Simulation summary

compound; space group; system; method; remark; result
LuRhAl; Pnma; -; r2SCAN; -; "elastic constant C44 67.2 GPa; elastic constant C55 43.0 GPa; elastic constant C66 39.9 GPa"
tetragonal Ir2MoV; P4/mmm; -; r2SCAN; -; mean atomic volume 14.2 Å³ per atom
monoclinic SnFe2MnC; C2/m; -; r²SCAN with spin–orbit coupling; -; "magnetic anisotropy constant K 0.78 MJ/m³; MAE 0.10 meV per magnetic atom"
tetragonal Al6PAs5; P-4m2; neutral vacant As site (site 1 of 3), 48-atom cell; PBEsol+D3; doubtful; total spin magnetic moment of the cell 1 Bohr magnetons
tetragonal TaNaN2; I-42d; -; vdW-DF-C09; -; mean atomic volume 15.5 Å³ per atom
trigonal Mg5CaP4; P-3m1; -; r2SCAN; -; mean atomic volume 20.5 Å³ per atom
cubic Hf3CuN4; Pm-3m; -; PET-MAD-S 1.6 (machine-learned potential); -; "aggregate compressional wave velocity VP 6.248 km s⁻¹; polycrystalline shear wave velocity 3.538 km s⁻¹; ΘD (elastic) 524.5 K"
monoclinic SnAg2F8; C2/m; -; r2SCAN; -; average spin moment per Ag atom including induced moments 1 Bohr magnetons
cubic CuFe4Cr; F-43m; -; HSEsol; -; mean atomic volume 13.5 Å³ per atom
P63/mmc InSe(0001) on P-3m1 CaZn2P2(0001); -; -; r²SCAN+rVV10; -; "ideal work of separation (W_sep) 0.443 J/m²; shortest film–substrate distance 2.75 Å; interfacial dipole energy -0.558 eV"
monoclinic Cm4TiO4Se4; C2/m; -; r2SCAN; -; "O 2p orbital occupancy per atom 4.8; centroid of the occupied O 2p PDOS (E_VBM = 0) -3.94 eV; Se 4p orbital occupancy per atom 4.6; centroid of the occupied Se 4p PDOS (E_VBM = 0) -1.87 eV"
monoclinic MgAg2Cl5; C2/m; -; r²SCAN+rVV10; -; "real part of the dielectric function at 633 nm 2.5; imaginary part of the dielectric function at 633 nm 1.1"